DFT results

Calculations on CsRbNbF6 (No. 163) with r²SCAN shifted to the HSE06 gap yield a calculated excess of the optical onset over the energy gap of 2.90 eV, a direct-transition absorption onset at α = 10 × 10⁴ cm⁻¹ of 8.15 eV, an α_dir(589 nm) of 0.00 per μm and a maximum theoretical PV efficiency for a 0.5-micrometer-thick absorber (direct absorption only) of 0.4 %.